Calculated properties

Crystal, Space group, System, Functional, Remark, Result
Cu5Si, P-62m, -, r2SCAN, -, color coordinate L* 84; CIELAB a* -1; colour coordinate b* 16; CIELAB chroma C* 16
Au2Ga2SeTe3, C2, (10-1)-oriented surface, r2SCAN, -, specific surface energy 0.20 J/m²
IrRhZn2, Fm-3m, -, r2SCAN, -, DOS(EF) 0.58 per eV per atom
NbRhRuSc, F-43m, "neutral antisite Nb on the Rh sublattice, 32-site supercell, all Δμ = 0 relative to the elemental phases", GAM, -, E_form 0.91 eV
Os3Mg on amorphous Al2O3, -, -, r2SCAN, a learned potential made the glass, vacuum work function of the separated metal slab 3.369 eV; work of separation with slabs frozen at the interface geometry 2.061 J/m²
Hg2SeTe, R3m, (11-20) plane strained biaxially by +3%, PET-OMat-S (machine-learned potential), -, lowest Γ-point phonon frequency excluding acoustic modes (imaginary reported as negative) 18.20 cm^-1
Cs2Np3PbS8, R3m, -, HSE06, -, theoretical direct band gap 2.32 eV
CaGaOY2, P4/mmm, -, r2SCAN, -, unscreened free-carrier plasma energy ħω_p 3.11 eV; lowest of the three principal unscreened plasma energies 2.50 eV; lowest bulk plasmon energy 0.71 eV; width of the transparent region above the plasmon frequency 0.12 eV; solar absorptance at zero transmittance 49 %; luminous transmittance T_lum for a 10 nm thin film 24 %
CaCu2F8, I422, -, r2SCAN, -, compression modulus 39 GPa
Sc14HfTi, Amm2, -, r2SCAN, -, Ti-projected spin moment magnitude from a calculation with spin-orbit coupling 0.76 μ_B; net μ_spin (SOC) 7.30 μB per formula unit
Nb3Rh, Fm-3m, -, r2SCAN, -, enthalpy of formation -0.24 eV atom⁻¹
GeNdTi, P4/nmm, -, r2SCAN, -, net magnetic moment excluding 4f moments 1.64 μB per formula unit; μ₀M (excl. 4f moments) 0.28 T; P(EF) in % without 4f magnetic moments -21